Hf6IrGa2 (P-62m) by r²SCAN => cell volume (Z = 1) 177.9 Å³, volume per atom 19.77 Å³
Al4Ni3Ag (P4/mmm) by PET-OMat-S (machine-learned potential) => cell volume V 105.0 Å³, number of atoms in the cell 8, volume per atom 13.12 Å³
In2PdNi (Pmm2) by r2SCAN+rVV10 => volume of the unit cell (Z = 3) 193.3 Å³, volume per atom 16.11 Å³
YScIr2 (P4/mmm) by r²SCAN => unit cell volume (Z = 1) 72.80 Å³
LuAcS3 (Cmcm) by HSE06 => unit cell volume 495.6 Å³, number of atoms in the cell 20
Nb5Se4 (I4/m) by GFN1-xTB (tight binding) => unit cell volume (18 atoms) 325.2 Å³
Mo5Ti3 (Fmmm) by r²SCAN => volume of the unit cell (Z = 4) 502.3 Å³
Cu2YLaGe2H2 (P-3m1) by r²SCAN => volume of the unit cell 125.9 Å³, number of atoms in the cell 8
tetragonal Mn2B (I4/mcm) by PBE0 => unit-cell volume 136.2 Å³, number of formula units Z 4, volume per atom 11.35 Å³
MnTiHfBa3O9 (P3m1) by r²SCAN => unit cell volume (15 atoms) 194.2 Å³
ReDy6O12 (P21/c) by PBEsol => unit cell volume 1017 Å³, number of atoms in the cell 76, volume per atom 13.38 Å³
Bi4Pt3Th3 (I-43d) by r2SCAN+rVV10 => cell volume 1016 Å³, number of atoms in the cell 40
VO (P63/mmc) by r2SCAN+U => volume of the unit cell (Z = 2) 39.96 Å³
SrBaF2I2 (R-3m) by PET-MAD-S 1.6 (machine-learned potential) => cell volume V (hexagonal axes) 576.9 Å³, number of formula units Z 3
O1-NiO2 (P-3m1) by r2SCAN+U => unit cell volume 30.81 Å³, number of formula units Z 1
ordered Na0.25Li0.75Ta0.5Nb0.5O3 (Cm) by PBE => volume of the conventional unit cell 602.4 Å³, number of atoms in the cell 40, volume per atom 15.06 Å³
Mo2P (I4/mcm) by HSE06 => conventional cell volume (Z = 4) 164.0 Å³
HfSSe (P3m1) by PET-OMAD-S+D3(BJ) (machine-learned potential) => volume of the unit cell (3 atoms) 64.20 Å³, volume per atom 21.40 Å³
SnZr2Ge (Pmc21) by r²SCAN => cell volume V 167.5 Å³, number of formula units Z 2, volume per atom 20.93 Å³
SnAl2ZnN4 (I-4) by PBEsol => conventional cell volume 189.2 Å³, number of formula units Z 2
ordered Mg0.25Cd0.5Zn0.25O (P3m1) by revPBE => unit cell volume (8 atoms) 120.5 Å³
Sr2Tl3GaP4 (Cm) by SOGGA11 => cell volume (20 atoms) 544.2 Å³, volume per atom 27.21 Å³
TiNbWPb (I4/mmm) by r²SCAN => cell volume V (Z = 4) 317.8 Å³
SnSi2O5 (C2/c) by r²SCAN => unit-cell volume 444.5 Å³, number of formula units Z 4